Formula	Symmetry	System	Functional	Remark	Result
triclinic Mo2Ca5N7	#2	n-type carriers	r²SCAN with spin–orbit coupling	-	maximum PF/τ at 300 K 6.8 ×10¹⁰ W/(m K² s); maximum PF/τ at 600 K 11 ×10¹⁰ W/(m K² s)
In2GeSe	I-42d	holes	HSE06 with spin–orbit coupling	-	maximum PF/τ at 300 K 15 ×10¹⁰ W/(m K² s); maximum PF/τ at 600 K 41 ×10¹⁰ W/(m K² s); maximum PF/τ at 900 K 63 ×10¹⁰ W/(m K² s)
tetragonal SnIn2CdAs4	#121	n-type carriers	HSE06 with spin–orbit coupling	-	maximum PF/τ at 300 K 0.58 ×10¹⁰ W/(m K² s); maximum PF/τ at 600 K 1.7 ×10¹⁰ W/(m K² s); maximum PF/τ at 900 K 3.3 ×10¹⁰ W/(m K² s)
monoclinic Ca5SrS6	#12	p-type carriers	HSE06 with spin–orbit coupling	-	maximum PF/τ at 300 K 8.8 ×10¹⁰ W/(m K² s); maximum PF/τ at 600 K 29 ×10¹⁰ W/(m K² s); maximum PF/τ at 900 K 52 ×10¹⁰ W/(m K² s)
beta-Ba3YB3O9	-	n-type carriers	r²SCAN with spin–orbit coupling	-	maximum PF/τ at 300 K 12 ×10¹⁰ W/(m K² s); maximum PF/τ at 600 K 20 ×10¹⁰ W/(m K² s); maximum PF/τ at 900 K 22 ×10¹⁰ W/(m K² s)
orthorhombic AgNa2As	#63	p-type carriers	r²SCAN with spin–orbit coupling	The undoped crystal's own electrons and holes change the coefficient by 10 μV/K or more up to 10¹⁸ per cm³ at 900 K, and the second set's often at heavier doping and lower temperature too. Those values hang on the gap, and on giving electrons and holes the same relaxation time. r2SCAN usually makes a gap too narrow. HSE06 gives these bands a gap of 1.22 eV	maximum PF/τ at 300 K 16 ×10¹⁰ W/(m K² s); maximum PF/τ at 600 K 34 ×10¹⁰ W/(m K² s); maximum PF/τ at 900 K 55 ×10¹⁰ W/(m K² s)
monoclinic ZnCd2Te3	#9	p-type carriers	HSE06 with spin–orbit coupling	-	maximum PF/τ at 300 K 5.7 ×10¹⁰ W/(m K² s); maximum PF/τ at 600 K 17 ×10¹⁰ W/(m K² s); maximum PF/τ at 900 K 30 ×10¹⁰ W/(m K² s)
rutile ZnF2	P42/mnm	electrons	HSE06 with spin–orbit coupling	-	maximum PF/τ at 300 K 2.8 ×10¹⁰ W/(m K² s); maximum PF/τ at 600 K 7.9 ×10¹⁰ W/(m K² s); maximum PF/τ at 900 K 14 ×10¹⁰ W/(m K² s)
La3SbO3	C2/m	electrons	r²SCAN with spin–orbit coupling	The undoped crystal's own electrons and holes change the coefficient by 10 μV/K or more up to 10¹⁹ per cm³ at 900 K, and the second set's often at heavier doping and lower temperature too. Those values, of which some even have their sign reversed, hang on the gap, and on giving electrons and holes the same relaxation time. r2SCAN usually makes a gap too narrow. HSE06 gives these bands a gap of 1.26 eV	maximum PF/τ at 300 K 11 ×10¹⁰ W/(m K² s); maximum PF/τ at 600 K 23 ×10¹⁰ W/(m K² s); maximum PF/τ at 900 K 29 ×10¹⁰ W/(m K² s)
cubic Li4Be3P3O12Cl	#218	n-type carriers	r²SCAN with spin–orbit coupling	-	maximum PF/τ at 600 K 8.7 ×10¹⁰ W/(m K² s); maximum PF/τ at 900 K 16 ×10¹⁰ W/(m K² s)
rhombohedral ordered Mg0.5Hg0.5Se	#160	p-type carriers	HSE06 with spin–orbit coupling	-	maximum PF/τ at 300 K 6.0 ×10¹⁰ W/(m K² s); maximum PF/τ at 600 K 17 ×10¹⁰ W/(m K² s); maximum PF/τ at 900 K 33 ×10¹⁰ W/(m K² s)
monoclinic RbVO2(SeO4)·3H2O	#4	n-type carriers	r²SCAN with spin–orbit coupling	-	maximum PF/τ at 300 K 17 ×10¹⁰ W/(m K² s); maximum PF/τ at 600 K 23 ×10¹⁰ W/(m K² s); maximum PF/τ at 900 K 24 ×10¹⁰ W/(m K² s)
hexagonal CaAs	#189	p-type carriers	r²SCAN with spin–orbit coupling	The undoped crystal's own electrons and holes change the coefficient by 10 μV/K or more up to 10¹⁹ per cm³ at 300 K, up to 10²⁰ at 600 K and up to 10²⁰ at 900 K, and the second set's often at heavier doping and lower temperature too. Those values, of which some even have their sign reversed, hang on the gap, and on giving electrons and holes the same relaxation time. r2SCAN can close a real gap. HSE06 gives these bands a gap of 0.27 eV	maximum PF/τ at 300 K 3.6 ×10¹⁰ W/(m K² s); maximum PF/τ at 600 K 13 ×10¹⁰ W/(m K² s); maximum PF/τ at 900 K 23 ×10¹⁰ W/(m K² s)
SrAu2P4	Fddd	electrons	r²SCAN with spin–orbit coupling	The undoped crystal's own electrons and holes change the coefficient by 10 μV/K or more up to 10¹⁸ per cm³ at 300 K, up to 10²⁰ at 600 K and up to 10²⁰ at 900 K, and the second set's often at heavier doping and lower temperature too. Those values, of which some even have their sign reversed, hang on the gap, and on giving electrons and holes the same relaxation time. r2SCAN usually makes a gap too narrow. HSE06 gives these bands a gap of 0.45 eV	maximum power factor per unit relaxation time (PF/τ) for Seebeck magnitudes ≥ 100 μV/K at 300 K 16 ×10¹⁰ W/(m K² s)
orthorhombic Sn2BaS5	#56	n-type carriers	HSE06 with spin–orbit coupling	-	maximum PF/τ at 300 K 3.8 ×10¹⁰ W/(m K² s); maximum PF/τ at 600 K 7.8 ×10¹⁰ W/(m K² s); maximum PF/τ at 900 K 12 ×10¹⁰ W/(m K² s)
LiLa2HO3	Immm	electrons	r²SCAN with spin–orbit coupling	-	maximum PF/τ at 300 K 7.6 ×10¹⁰ W/(m K² s); maximum PF/τ at 600 K 17 ×10¹⁰ W/(m K² s); maximum PF/τ at 900 K 25 ×10¹⁰ W/(m K² s)
orthorhombic calcium titanium oxide	#74	p-type carriers	r²SCAN with spin–orbit coupling	-	maximum PF/τ at 300 K 13 ×10¹⁰ W/(m K² s); maximum PF/τ at 600 K 40 ×10¹⁰ W/(m K² s); maximum PF/τ at 900 K 62 ×10¹⁰ W/(m K² s)
triclinic CdC2O4·3H2O	#2	p-type carriers	HSE06 with spin–orbit coupling	The holes are so heavy that they may hop rather than move in bands, which the calculation assumes	maximum PF/τ at 300 K 12 ×10¹⁰ W/(m K² s); maximum PF/τ at 600 K 13 ×10¹⁰ W/(m K² s); maximum PF/τ at 900 K 14 ×10¹⁰ W/(m K² s)
cubic SnMg6O8	#225	n-type carriers	HSE06 with spin–orbit coupling	-	maximum PF/τ at 300 K 2.5 ×10¹⁰ W/(m K² s); maximum PF/τ at 600 K 6.9 ×10¹⁰ W/(m K² s); maximum PF/τ at 900 K 12 ×10¹⁰ W/(m K² s)
beta-zinc tetraborate	-	n-type carriers	HSE06 with spin–orbit coupling	-	maximum power factor per unit relaxation time (PF/τ) for Seebeck magnitudes ≥ 100 μV/K at 900 K 17 ×10¹⁰ W/(m K² s)
monoclinic ZnCa5O6	#12	p-type carriers	HSE06 with spin–orbit coupling	-	maximum PF/τ at 300 K 28 ×10¹⁰ W/(m K² s); maximum PF/τ at 600 K 37 ×10¹⁰ W/(m K² s); maximum PF/τ at 900 K 39 ×10¹⁰ W/(m K² s)
tetragonal ordered CuIn0.5Al0.5Se2	#82	n-type carriers	r²SCAN with spin–orbit coupling	The undoped crystal's own electrons and holes change the coefficient by 10 μV/K or more up to 10¹⁸ per cm³ at 900 K, and the second set's often at heavier doping and lower temperature too. Those values hang on the gap, and on giving electrons and holes the same relaxation time. r2SCAN usually makes a gap too narrow. HSE06 gives these bands a gap of 1.42 eV	maximum power factor per unit relaxation time (PF/τ) for Seebeck magnitudes ≥ 100 μV/K at 900 K 6.2 ×10¹⁰ W/(m K² s)
hexagonal Sr3Ba3As4P2	#189	n-type carriers	r²SCAN with spin–orbit coupling	The undoped crystal's own electrons and holes change the coefficient by 10 μV/K or more up to 10¹⁸ per cm³ at 600 K and up to 10¹⁹ at 900 K, and the second set's often at heavier doping and lower temperature too. Those values hang on the gap, and on giving electrons and holes the same relaxation time. r2SCAN usually makes a gap too narrow. HSE06 gives these bands a gap of 0.87 eV	maximum power factor per unit relaxation time (PF/τ) for Seebeck magnitudes ≥ 100 μV/K at 300 K 5.7 ×10¹⁰ W/(m K² s); maximum power factor per unit relaxation time (PF/τ) for Seebeck magnitudes ≥ 100 μV/K at 600 K 20 ×10¹⁰ W/(m K² s); maximum power factor per unit relaxation time (PF/τ) for Seebeck magnitudes ≥ 100 μV/K at 900 K 46 ×10¹⁰ W/(m K² s)
orthorhombic tantalum(V) nitride	#63	p-type carriers	HSE06 with spin–orbit coupling	-	maximum PF/τ at 300 K 12 ×10¹⁰ W/(m K² s); maximum PF/τ at 600 K 28 ×10¹⁰ W/(m K² s); maximum PF/τ at 900 K 41 ×10¹⁰ W/(m K² s)
monoclinic Cd2P3I	#15	p-type carriers	HSE06 with spin–orbit coupling	-	maximum power factor per unit relaxation time (PF/τ) for Seebeck magnitudes ≥ 100 μV/K at 300 K 9.1 ×10¹⁰ W/(m K² s)
La2N2Se	C2/c	electrons	r²SCAN with spin–orbit coupling	The undoped crystal's own electrons and holes change the coefficient by 10 μV/K or more up to 10¹⁹ per cm³ at 900 K, and the second set's often at heavier doping and lower temperature too. Those values hang on the gap, and on giving electrons and holes the same relaxation time. r2SCAN usually makes a gap too narrow. HSE06 gives these bands a gap of 1.28 eV	maximum PF/τ at 300 K 21 ×10¹⁰ W/(m K² s); maximum PF/τ at 600 K 46 ×10¹⁰ W/(m K² s); maximum PF/τ at 900 K 58 ×10¹⁰ W/(m K² s)
monoclinic Ga2Ba3Sb4	#12	n-type carriers	r²SCAN with spin–orbit coupling	The undoped crystal's own electrons and holes change the coefficient by 10 μV/K or more up to 10²⁰ per cm³ at 300 K, up to 10²⁰ at 600 K and up to 10²¹ at 900 K, and the second set's often at heavier doping and lower temperature too. Those values, of which some even have their sign reversed, hang on the overlap, and on giving electrons and holes the same relaxation time. r2SCAN can close a real gap. HSE06 gives these bands no gap	maximum PF/τ at 300 K 0.67 ×10¹⁰ W/(m K² s); maximum PF/τ at 600 K 2.0 ×10¹⁰ W/(m K² s); maximum PF/τ at 900 K 2.8 ×10¹⁰ W/(m K² s)
marcasite-type osmium ditelluride	-	n-type carriers	r²SCAN with spin–orbit coupling	The undoped crystal's own electrons and holes change the coefficient by 10 μV/K or more up to 10¹⁹ per cm³ at 900 K, and the second set's often at heavier doping and lower temperature too. Those values hang on the gap, and on giving electrons and holes the same relaxation time. r2SCAN usually makes a gap too narrow. HSE06 gives these bands a gap of 1.07 eV	maximum PF/τ at 300 K 12 ×10¹⁰ W/(m K² s); maximum PF/τ at 600 K 37 ×10¹⁰ W/(m K² s); maximum PF/τ at 900 K 64 ×10¹⁰ W/(m K² s)
monoclinic Ag3ScP2O8	#12	n-type carriers	r²SCAN with spin–orbit coupling	-	maximum PF/τ at 300 K 3.3 ×10¹⁰ W/(m K² s); maximum PF/τ at 600 K 8.9 ×10¹⁰ W/(m K² s); maximum PF/τ at 900 K 15 ×10¹⁰ W/(m K² s)
Ag3SnP7	P21/m	holes	HSE06 with spin–orbit coupling	-	maximum PF/τ at 300 K 8.6 ×10¹⁰ W/(m K² s); maximum PF/τ at 600 K 25 ×10¹⁰ W/(m K² s); maximum PF/τ at 900 K 40 ×10¹⁰ W/(m K² s)
monoclinic LaCO	#12	n-type carriers	r²SCAN with spin–orbit coupling	-	maximum PF/τ at 300 K 14 ×10¹⁰ W/(m K² s); maximum PF/τ at 600 K 28 ×10¹⁰ W/(m K² s); maximum PF/τ at 900 K 41 ×10¹⁰ W/(m K² s)
β-boron trioxide	#36	n-type carriers	r²SCAN with spin–orbit coupling	-	maximum power factor per unit relaxation time (PF/τ) for Seebeck magnitudes ≥ 100 μV/K at 300 K 3.4 ×10¹⁰ W/(m K² s)